Simulation summary

Mg2TiSn(SO4)6 (R3), start: r²SCAN
functional: G0W0@r2SCAN
G0W0-corrected r2SCAN minimum direct band gap: 5.85 eV
difference between the direct and fundamental band gaps (G0W0 from r2SCAN): 0.08 eV